DFT results

| Formula | Space group | System | measured | Method | Remark | Result |
|---|---|---|---|---|---|---|
| YBiO4 | C2/c, No. 15 | n-type conduction | - | HSE06+SOC | - | S (900 K, doping 1e+18 cm⁻³) -520 μV/K; S (900 K, doping 1e+19 cm⁻³) -324 μV/K; S (900 K, doping 1e+20 cm⁻³) -147 μV/K |
| Mn2ZrGe4O12 | P4/nbm, No. 125 | - | - | r2SCAN+U and HSE06 | - | frequency ω of the strongest infrared-active mode 743 cm⁻¹; intensity of the strongest IR band 3348 km/mol; total IR intensity 13662 km/mol; maximum polar LO phonon wavenumber 865 cm⁻¹ |
| W3Re on amorphous HfSiO4 | - | - | - | r2SCAN with HSE06 band edges | a learned potential made the glass; doubtful | φ_Bp 4.444 eV |
| La2OTe2 | Pmmn, No. 59 | - | - | DFT (r2SCAN) | - | shear elastic modulus 31 GPa; modulus of elasticity in tension 78 GPa |
| RbTi2Br9 | P2/c, No. 13 | point defect Al_Ti, at the chemical potentials of the host's decomposition phases | - | r2SCAN+rVV10 with HSE06 band edges | further charges may be stable | midgap formation energy 1.54 eV |
| BaCaF4 | I4_1/amd, No. 141 | - | - | DFT (PBEsol) | - | G_Hill 27.69 GPa; Young's modulus E in the Hill approximation 73.57 GPa; elastic constant C11 122.8 GPa; elastic constant C12 54.07 GPa; elastic constant C13 44.75 GPa |
| CdI2-type PtO2 | - | - | PtO2 (phase not stated): formation enthalpy -0.46287 eV/atom (298 K) | r2SCAN+rVV10 | - | ΔE_f -0.6 eV atom⁻¹ |
| KCo3Fe(PO4)3 | Pnnm, No. 58 | - | - | r2SCAN+U | - | mean Bader effective charge Q_B of K 0.89 e; mean Bader effective charge Q_B of Co 1.47 e; mean Bader effective charge Q_B of Fe 1.55 e; mean Bader effective charge Q_B of P 3.87 e; mean Bader effective charge Q_B of O -1.54 e |
| (01-11) Tl2TiF6 surface | P-3m1, No. 164 | 2 F termination above F, from the bulk band edges | - | hybrid DFT (HSE06) | - | surface EA 3.6 eV |
| (10-10) MgLaNi2As2 surface | P-3m1, No. 164 | slab thickness = 10.7 Å | - | DFT (r2SCAN) | - | electronic density of states near the Fermi level (within about 0.2 eV) 0.521 states/eV per atom |
| Sc0.25Al1.75O3 | R-3c, No. 167 | randomly mixed alloy | - | hybrid DFT (HSE06) | - | calculated band gap in the presence of spin-orbit coupling 6.87 eV |
| Ba3In4Ge4 | Immm, No. 71 | - | - | DFT (r2SCAN) | - | n(Ge 4s) per atom summed over filled states 1.6; band center ε_4s − E_F of occupied Ge states -8.05 eV; n(Ge 4p) per atom summed over filled states 3.2; band center ε_4p − E_F of occupied Ge states -2.44 eV |
| CrB(010) [Cmcm] deposited on AcBr3(10-11) [P6_3/m] | - | - | - | r2SCAN+rVV10 | - | closest atomic contact across the interface 2.48 Å; dipole potential step across the interface -0.17 eV |
| MnThTe3 | Cmcm, No. 63 | absolute temperature 300 K | - | r2SCAN+rVV10 | - | phonon frequency below which 50% of the heat is carried 39 cm⁻¹; phonon frequency below which 90% of the heat is carried 102 cm⁻¹ |
| SrHfBi3 | Pbcm, No. 57 | - | - | r2SCAN+rVV10 | - | bulk resistivity times mean free path along the axis where the product is largest 320 ×10⁻¹⁶ Ω m² |
| HfZrAu2Ge4 | P4mm, No. 99 | neutral point defect V_Zr, 32-atom cell, chemical potentials of the pure elements | - | DFT (r2SCAN) | - | ΔE_f 3.6 eV |